Computed values

KLu(C$_2$O$_4$)$_2$·4H$_2$O (space group I4$_1$/a, tetragonal) / r2SCAN+rVV10 / ρ$_{calc}$: 2.79 g/cm3
Mg2CdZn2Te5 (space group I-4m2) / r2SCAN+rVV10 / r.m.s. amplitude of thermal vibration of Mg along the c-axis at T = 298 K: 0.133 Å / u$_{rms}$,⊥c(Mg, 298 K): 0.137 Å / r.m.s. amplitude of thermal vibration of Cd along the c-axis at T = 298 K: 0.138 Å / u$_{rms}$,⊥c(Cd, 298 K): 0.143 Å / r.m.s. amplitude of thermal vibration of Zn along the c-axis at T = 298 K: 0.137 Å / u$_{rms}$,⊥c(Zn, 298 K): 0.133 Å
Au$_2$Ag$_3$ (space group R$\bar{3}$m, rhombohedral), in the unit cell of Ni$_2$Ag$_3$ / SevenNet-l3i5 (machine-learned potential) / lowest zone-center optical phonon frequency (negative if imaginary): 40.68 1/cm
Ba$_3$ScSbTeS$_3$ (space group P$\bar{3}$, trigonal) / r2SCAN+rVV10 / atomic volume: 30 Å³/atom
Y$_6$WO$_{12}$ (space group R$\bar{3}$, rhombohedral), Y vacancy (Vac$_{\mathrm{Y}}$) diffusion, ion charge: 3, path: the easiest / HSE06 on a learned potential's paths / migration energy: 2.55 eV
CdBr2 on SnSe2 / r2SCAN+rVV10 with HSE06 band edges / E$_c$(CdBr$_2$) - E$_c$(SnSe$_2$): 1.52 eV
Cd2(SeO4)(OH)2 (space group C2/c) / HSE06 / calculated band gap E$_g$: 3.9 eV
Heusler Rh$_2$MnGe / OFR2 / enthalpy of formation: -0.5 eV/atom
Na2AlF6 (space group P21/c) / r2SCAN / enthalpy of formation: -3.0 eV/atom
VRh$_3$ (space group P6$_3$/mmc, hexagonal) / r2SCAN / V-site V$_{zz}$: -1.37 ×10²¹ V/m² / η$_Q$(V): 0.00 / abs(C$_Q$) for V: 1.73 MHz / highest ν$_{NQR}$(V): 0.370 MHz / Rh-site V$_{zz}$: 2.51 ×10²¹ V/m² / η$_Q$(Rh): 0.83
SnTa2O6 (space group C2/m), holes / HSE06 + SOC / absolute Seebeck coefficient S(T = 600 K) at doping level N = 1e+18 cm⁻³: 731 μV/K / absolute Seebeck coefficient S(T = 600 K) at doping level N = 1e+19 cm⁻³: 532 μV/K / absolute Seebeck coefficient S(T = 600 K) at doping level N = 1e+20 cm⁻³: 335 μV/K / absolute Seebeck coefficient S(T = 600 K) at doping level N = 1e+21 cm⁻³: 147 μV/K
HgAs$_2$O$_6$ (space group P$\bar{3}$1m, trigonal) / r2SCAN / effective hole mass parallel to the ab plane: 1.3 m_e / m$_h$* along c: 0.74 m_e
Sr$_2$Fe$_2$OS$_2$Cl$_2$ (space group I4/mmm, tetragonal), under uniaxial strain of -1% in the [001] direction / r2SCAN (remark: without LO-TO splitting) / highest phonon wavenumber at q = 0 (without LO–TO splitting): 351 1/cm
ordered CdSn$_{0.5}$Si$_{0.5}$P$_2$ (space group I$\bar{4}$, tetragonal), Li$_{\mathrm{Cd}}$ defect, Wyckoff position 2c at (0, 0.5, 0.25), growth conditions giving the defect its lowest formation energy / r2SCAN with HSE06 band edges / defect formation energy at mid-gap: 0.29 eV
FeB (space group Cmcm, orthorhombic) / r2SCAN / mean Bader effective charge Q$_B$ of Fe: 0.54 e / mean Bader effective charge Q$_B$ of B: -0.54 e
ordered W$_{0.5}$Mo$_{0.5}$O$_2$ (space group P$\bar{1}$, triclinic) / r2SCAN / net spin moment: 0.0 Bohr magnetons per atom
LaCuAl (space group P$\bar{6}$2m, hexagonal) / r2SCAN / La 5d contribution to N(E$_F$) in states per eV per La atom: 0.85 / La 4f contribution to N(E$_F$) in states per eV per La atom: 0.062 / Cu 3d contribution to N(E$_F$) in states per eV per Cu atom: 0.075 / Al 3p contribution to N(E$_F$) in states per eV per Al atom: 0.33
La$_2$PtCu$_3$Al$_4$ (space group P$\bar{4}$m2, tetragonal) / r2SCAN / atomic volume: 19 Å³/atom
Pr$_2$Ni$_5$B$_4$ (space group C2/m, monoclinic) / r2SCAN / bare intraband plasma frequency ħω_p: 3.01 eV / minimum Drude plasma frequency over polarization directions: 2.19 eV / ħω of the lowest plasmon: 15.83 eV / localized surface plasmon resonance quality factor −ε$_1$/ε$_2$ at 633 nm: 0.07 / total solar absorptance of an opaque surface: 45 % / daylight transmittance of a 10 nm film: 29 %
BaSiP2 (space group I-42d) / r2SCAN and r2SCAN+rVV10 / ε$_s$: 15
BBr$_3$ (space group P6$_3$/m, hexagonal), at 8 gigapascals / LDA / Voigt–Reuss–Hill shear modulus: 27.71 GPa / Young's modulus (Voigt–Reuss–Hill average): 71.53 GPa / c$_{11}$: 114.8 GPa / c$_{12}$: 36.09 GPa / c$_{13}$: 31.44 GPa
ordered Zn$_{0.5}$Cd$_{0.5}$O (space group P4/mmm, tetragonal) / LDA / electronic DOS in a window of about ±0.4 eV centered on the Fermi energy: 0.133 states/eV per atom / ΔE$_{mix}$ vs. Fm$\bar{3}$m ZnO and Fm$\bar{3}$m CdO: 117.9 meV/atom
Ag6SiO4(SO4) (space group I41/amd) / r2SCAN / ρ$_{calc}$: 6.39 g/cm3 / energy above the convex hull of competing phases: -13 meV/atom / crystal binding energy relative to isolated atoms: 4.05 eV/atom
Y$_2$Ge$_3$N$_4$ (space group Imm2, orthorhombic) / r2SCAN / net spin moment: 0.0 Bohr magnetons per atom